First-principles data

Crystal  Space group  System  Theory  Remark  ΔE<sub>sub</sub> [eV]
In<sub>2</sub>Ga<sub>5</sub>PAs<sub>6</sub>  Cm  Ge<sub>As</sub> (site 1 of 6), on 1 of 18 sublattice sites  optPBE-vdW  doubtful: it includes the strain energy of another functional's geometry  0.97
cobalt distannide  I4/mcm  Zn<sub>Co</sub>, on 1 of 8 sublattice sites  r2SCAN  -  0.42